{"compound": "CuC10N2H6I4Cl2", "space_group": "No. 2", "method": "r2SCAN+rVV10", "spontaneous magnetization [T]": 0.027}
{"compound": "ZnMgSe2", "space_group": "No. 115", "system": "+2.25% shear strain between [100] and [001]", "method": "hybrid DFT (HSE06)", "calculated smallest valence-to-conduction band gap at the same k-point [eV]": 2.852}
{"compound": "MoEu2CaO6", "space_group": "No. 14", "method": "DFT (r2SCAN)", "magnitude of e²qQ/h at the Mo site [MHz]": 1.93, "highest Mo NQR frequency [MHz]": 0.559}
{"compound": "NbW3C4", "space_group": "No. 38", "method": "PET-MAD-S 1.6 (machine-learned potential)", "bulk modulus B [GPa]": 300}
{"compound": "MoW3Se4S4", "space_group": "No. 187", "method": "r2SCAN+rVV10", "number of electrons in occupied 3p states per S atom": 4.3, "normalized first moment of the occupied S 3p projected density of states about the VBM [eV]": -4.25}
{"compound": "BaNiInO4", "space_group": "P2/m", "method": "r2SCAN+U", "mass density [g/cc]": 4.87, "energy relative to competing phases [meV per atom]": 262}
{"compound": "HgZnSe2", "space_group": "No. 11", "method": "DFT-LDA", "mh* (harmonic average over directions) [m_e]": 0.107, "arithmetic mean of the Voigt and Reuss shear moduli [GPa]": 11.15, "VRH Young's modulus [GPa]": 29.36, "polycrystalline Poisson's ratio ν (Hill average)": 0.316}
{"compound": "Ba2IrAgC", "space_group": "P4/mmm", "method": "DFT (r2SCAN)", "average Bader volume of Ba [Å³]": 27.2, "average Bader volume of Ir [Å³]": 30.4, "average Bader volume of Ag [Å³]": 34.7, "average Bader volume of C [Å³]": 13.9}